Calculated properties

DFT-PBEsol gives Pt6FeIr [P-3m1] (remark: another spin order may be lower) a total spin moment of 4.30 μB/formula unit. HSE12s gives monoclinic NiPt$_{2}$Fe [C2/m] (remark: doubtful: the cell isn't fully relaxed; another spin order may be lower) a magnetic moment per formula unit of 5.59 μB. DFT-r2SCAN gives orthorhombic SnPd$_{5}$Mn$_{2}$ [Pbam] a magnetic moment per formula unit of 0.00 μB. DFT-r2SCAN predicts that tetragonal Pt$_{4}$Pd$_{3}$Rh$_{3}$H$_{2}$ [P$\bar{4}$m2] (remark: the magnetic order is undecided) has a total magnetic moment of 0.89 μB per formula unit. DFT-r2SCAN gives PaCo3B2 [P6/mmm] a net magnetic moment of 0.7 μB/formula unit. DFT-PBE gives trigonal CuNiCo [P3m1] (remark: other calculations of this phase find no net moment) a magnetic moment of 2.17 μB per formula unit. DFT-PBE predicts that MgCuAl4O8 [F-43m] (remark: another spin order may be lower) has a net magnetic moment per formula unit of 1.00 μB. DFT-r2SCAN predicts that monoclinic GaNiCa$_{4}$ [C2/c] has a total spin moment of 0.29 μB per formula unit. DFT-r2SCAN predicts that tetragonal Pt$_{4}$Ca$_{2}$As$_{2}$P [I$\bar{4}$m2] (remark: the magnetic order is undecided) has a net moment of 0.00 μB/formula unit. r2SCAN+U gives LaNiInRuO6 [P42] a total magnetic moment of 0.00 μB per formula unit. vdW-DF-cx predicts that cubic GaFeCo$_{2}$ [Fm$\bar{3}$m] has a net moment of 5.01 μB per formula unit. r2SCAN+rVV10 predicts that Na6MgSe3S [P63mc] has a total magnetic moment of 0.00 μB/formula unit. HISS predicts that tetragonal AlEuSr$_{2}$ [P4mm] (remark: another spin order may be lower) has a net moment of 7.31 μB per formula unit. DFT-HSE06 predicts that Mn2VO5 [Pnma] (remark: the magnetic order is undecided) has a net moment of 1.00 μB/formula unit. r2SCANh gives half-Heusler SnAuSc a net moment of 0.00 μB/formula unit. r2SCAN+rVV10 predicts that MoUO6 [P2_1/m, no. 11] has a magnetic moment of 0.00 μB per formula unit.